According to DFT-r2SCAN, D022 Al3Nb (at p = 15 GPa) has a calculated bandgap energy of 0.00 eV. Experimentally, Al3Nb (tI8 (Al3Ti type), I4/mmm) at ambient pressure has a band gap of 0 eV (a metal, no gap).

According to DFT-HSE06, BCaHO3 (P2_1, no. 4) has a calculated bandgap energy of 6.28 eV.

According to GLLB-SC, indium phosphide (InP) ((110)-plane biaxial strain: +2%) has a calculated bandgap energy of 1.05 eV. Experiment gives unstrained InP (F-43m) a band gap of 1.42 eV.

At the DFT-HSE06 level, Be2CNSc (P3m1, no. 156) shows a calculated bandgap energy of 1.34 eV.

According to DFT-PBEsol, HfNbC2 (P4/mmm) (on the lattice of TaNbC2) has a calculated bandgap energy of 0.00 eV.

According to DFT-r2SCAN, Br2FN3Sr6 (P-3m1, no. 164) has a calculated bandgap energy of 2.10 eV.

According to r2SCAN+rVV10, cesium rubidium gold bromide (CsRb2AuBr4) (I4/mmm, no. 139) has a calculated bandgap energy of 2.21 eV.

According to PBE0@PBE, B3 OZn (-1% axial strain in the [001] direction) has a calculated bandgap energy of 3.15 eV. Experiment gives unstrained OZn (zinc blende, F-43m) a band gap of 3.27 eV.